DFT results

* Sr2CaCu3O6 in P4/mmm: DFT-r2SCAN formation energy -1.90 eV atom⁻¹
* Pd3Se4 in C2/m: DFT-HSE06 calculated E_gap 0.00 eV
* Ta3V2Ru in P4/mmm: DFT-r2SCAN tantalum 5d density of states at the Fermi energy per eV per tantalum atom 0.55, vanadium 3d density of states at the Fermi energy per eV per vanadium atom 1.28, ruthenium 4d density of states at the Fermi energy per eV per ruthenium atom 0.29
* CaBi2Ta2O9 in Cmc21, titanium at the tantalum position, in the growth limit that most favours this defect: r2SCAN with HSE06 band edges (remark: further charges may be stable) formation energy E_f of the defect with charge +1 for a Fermi level at the top of the valence band 0.48 eV, formation energy E_f of the defect with charge -1 for a Fermi level at the top of the valence band 2.12 eV, formation energy E_f of the defect with charge -2 for a Fermi level at the top of the valence band 6.15 eV
* W5NiIr4 in P4/mmm: DFT-r2SCAN shear modulus μ 186 GPa, modulus of elasticity 471 GPa, Poisson's ratio σ 0.27, density ρ 19.9 g cm⁻³, bulk modulus (K) 342 GPa, universal anisotropy index A^U 0.82
* Cs2NbF6 in C2/m: DFT-r2SCAN energy above the ground-state hull 0.0 meV/atom, cohesive energy of the solid 4.73 eV atom⁻¹, density ρ 4.53 g cm⁻³
* C7H7NO6Sr in P-1, N vacancy: DD-RSH-CAM (+/0) level's depth below the conduction band minimum 5.58 eV, (0/-) level relative to the valence band maximum 4.10 eV, (0/-) level's depth below the conduction band minimum 2.63 eV
* Sr4CuFeGe2O12 in P4/mmm: DFT-r2SCAN shear modulus μ 109 GPa, modulus of elasticity 270 GPa
* AlIrV2O8 in C2/m: r2SCAN+U B0 179 GPa
* Ti3PS3 in I4132: DFT-r2SCAN reflectivity (450 nm) 30 %, reflectivity (550 nm) 40 %, reflectivity (633 nm) 39 %, reflectivity (650 nm) 39 %
* ordered Hf0.5Zr0.5W2 in F-43m: DFT-r2SCAN real relative permittivity (n² − k²) at 633 nm 9.5, ε2 at 633 nm 32
* Cs2EuV4O12 in P4/mmm: DFT-HSE06 calculated E_gap 0.53 eV